Crystal, Symmetry, Functional, Range-separation parameter [Å⁻¹]
marcasite-type RuP₂, Pnnm, a fit to the RPA's screening (on r2SCAN's bands), 1.46
orthorhombic MgAlON, Pca2₁, a fit to the RPA's screening (on r2SCAN's bands), 1.35
tetragonal MgCdZn₂Se₄ (magnesium cadmium zinc selenide), I4̄2m, a fit to the RPA's screening (on r2SCAN's bands), 1.19
monoclinic NH₄In₄IBr₄, Cm, a fit to the RPA's screening (on r2SCAN's bands), 1.13
rhombohedral Sc₆MoO₁₂ (scandium molybdenum oxide), R3̄, a fit to the RPA's screening (on r2SCAN's bands), 1.44
orthorhombic SrGa₄Se₇ (strontium gallium selenide), Pmn2₁, a fit to the RPA's screening (on r2SCAN's bands), 1.19
tetragonal SO₂F₂, P4₁2₁2, a fit to the RPA's screening (on r2SCAN's bands), 1.44
Bi2O3, Pbca, a fit to the RPA's screening (on r2SCAN's bands), 1.27